Calculations on Al4NAs2Bi in I-4 with DFT (LDA) yield a volume of the conventional unit cell (Z = 2) of 320.4 Å³.

Calculations on Zr2HfSc3P6 in C2/m with DFT-PBEsol yield a volume of the conventional unit cell (Z = 2) of 428.3 Å³ and a volume per atom of 17.84 Å³.

Calculations on sodium zinc phosphate in Cmcm with DFT-r2SCAN yield a volume of the conventional unit cell (28 atoms) of 324.5 Å³.

Calculations on Ti2PdN in R3m with DFT-r2SCAN yield a volume of the conventional unit cell (hexagonal axes, Z = 3) of 152.0 Å³.

With GFN1-xTB (tight binding), we obtain for AlB3P2As2 in P3m1 a volume of the conventional unit cell of 115.7 Å³ and a number of formula units Z of 1.

Calculations on Pb5TlCs6Br18 in P-1 with r²SCAN+rVV10 yield a volume of the conventional unit cell of 2344 Å³ and a number of formula units Z of 2.

Calculations on TaNb3C4 in Cmmm with PET-OMat-S (machine-learned potential) yield a volume of the conventional unit cell (16 atoms) of 182.1 Å³.

With DFT (LDA), we obtain for AcTe3S in P4/nmm a volume of the conventional unit cell of 295.0 Å³ and a number of atoms in the cell of 10.

Calculations on PtK2H4 in P42/mnm with DFT-r2SCAN yield a volume of the conventional unit cell (14 atoms) of 252.7 Å³.

With DFT-r2SCAN, we obtain for CuBaBSe3 in C2/m a volume of the conventional unit cell (24 atoms) of 602.1 Å³.

With DFT-r2SCAN, we obtain for ZrHf24Si7O64 in P-42m a volume of the conventional unit cell (Z = 1) of 1019 Å³ and a volume per atom of 10.61 Å³.

Calculations on Pt5TiP in P4/mmm with DFT-HSE06 yield a volume of the conventional unit cell (Z = 1) of 105.2 Å³.